Calculated properties

With DFT-r2SCAN, we obtain for tetragonal CaMnCoP2 (space group I-4m2) a 11 component of the elastic stiffness tensor in Voigt notation of 163 GPa, a 12 component of the elastic stiffness tensor in Voigt notation of 39.9 GPa, a 13 component of the elastic stiffness tensor in Voigt notation of 36.0 GPa, a 33 component of the elastic stiffness tensor in Voigt notation of 63.0 GPa, a 44 component of the elastic stiffness tensor in Voigt notation of 27.2 GPa and a 66 component of the elastic stiffness tensor in Voigt notation of 70.8 GPa. Calculations on tetragonal La2MgAu3Ga4 (space group P-4m2) with DFT-r2SCAN yield a 11 component of the elastic stiffness tensor in Voigt notation of 144 GPa, a 12 component of the elastic stiffness tensor in Voigt notation of 46.9 GPa, a 13 component of the elastic stiffness tensor in Voigt notation of 77.5 GPa, a 33 component of the elastic stiffness tensor in Voigt notation of 122 GPa, a 44 component of the elastic stiffness tensor in Voigt notation of 48.3 GPa and a 66 component of the elastic stiffness tensor in Voigt notation of 31.3 GPa. With DFT-r2SCAN, we obtain for monoclinic MnFe3Te4 (space group Cm) a 11 component of the elastic stiffness tensor in Voigt notation of 48.0 GPa, a 12 component of the elastic stiffness tensor in Voigt notation of 12.9 GPa, a 13 component of the elastic stiffness tensor in Voigt notation of 18.5 GPa, a 22 component of the elastic stiffness tensor in Voigt notation of 49.4 GPa, a 23 component of the elastic stiffness tensor in Voigt notation of 18.3 GPa and a 33 component of the elastic stiffness tensor in Voigt notation of 46.7 GPa. Calculations on orthorhombic W2Si (space group Fddd) with DFT-r2SCAN yield a 11 component of the elastic stiffness tensor in Voigt notation of 541 GPa, a 12 component of the elastic stiffness tensor in Voigt notation of 183 GPa, a 13 component of the elastic stiffness tensor in Voigt notation of 183 GPa, a 22 component of the elastic stiffness tensor in Voigt notation of 509 GPa, a 23 component of the elastic stiffness tensor in Voigt notation of 178 GPa and a 33 component of the elastic stiffness tensor in Voigt notation of 563 GPa. Calculations on tetragonal RuZnSn4 (space group I4/mcm) with DFT-r2SCAN yield a 11 component of the elastic stiffness tensor in Voigt notation of 168 GPa, a 12 component of the elastic stiffness tensor in Voigt notation of 40.3 GPa, a 13 component of the elastic stiffness tensor in Voigt notation of 51.1 GPa, a 33 component of the elastic stiffness tensor in Voigt notation of 210 GPa, a 44 component of the elastic stiffness tensor in Voigt notation of 37.7 GPa and a 66 component of the elastic stiffness tensor in Voigt notation of 55.9 GPa. Calculations on monoclinic PdSb2S4 (space group P21/c) with r2SCAN+rVV10 yield a 46 component of the elastic stiffness tensor in Voigt notation of -1.3 GPa. Calculations on orthorhombic La2CuAu (space group Amm2) with DFT-r2SCAN yield a 44 component of the elastic stiffness tensor in Voigt notation of 3.5 GPa, a 55 component of the elastic stiffness tensor in Voigt notation of 24.8 GPa and a 66 component of the elastic stiffness tensor in Voigt notation of 24.4 GPa. With r2SCAN+rVV10, we obtain for Ba2InAsO (space group P21/m) a 46 component of the elastic stiffness tensor in Voigt notation of -5.1 GPa. Calculations on C49 HfGe2 with DFT-r2SCAN yield a 11 component of the elastic stiffness tensor in Voigt notation of 215 GPa, a 12 component of the elastic stiffness tensor in Voigt notation of 73.2 GPa, a 13 component of the elastic stiffness tensor in Voigt notation of 89.8 GPa, a 22 component of the elastic stiffness tensor in Voigt notation of 175 GPa, a 23 component of the elastic stiffness tensor in Voigt notation of 75.0 GPa and a 33 component of the elastic stiffness tensor in Voigt notation of 241 GPa. With DFT-r2SCAN, we obtain for orthorhombic Cs2TeOF4 (space group Cmcm) a 11 component of the elastic stiffness tensor in Voigt notation of 42.7 GPa, a 12 component of the elastic stiffness tensor in Voigt notation of 11.9 GPa, a 13 component of the elastic stiffness tensor in Voigt notation of 25.4 GPa, a 22 component of the elastic stiffness tensor in Voigt notation of 24.0 GPa, a 23 component of the elastic stiffness tensor in Voigt notation of 11.1 GPa and a 33 component of the elastic stiffness tensor in Voigt notation of 44.0 GPa. Calculations on cubic Ba2RuH6 (space group Fm-3m) with DFT-r2SCAN yield a 11 component of the elastic stiffness tensor in Voigt notation of 84.6 GPa, a 12 component of the elastic stiffness tensor in Voigt notation of 24.5 GPa and a 44 component of the elastic stiffness tensor in Voigt notation of 18.6 GPa. With DFT-r2SCAN, we obtain for Hf3Fe4P4 (space group Immm) a 44 component of the elastic stiffness tensor in Voigt notation of 79.5 GPa, a 55 component of the elastic stiffness tensor in Voigt notation of 105 GPa and a 66 component of the elastic stiffness tensor in Voigt notation of 113 GPa.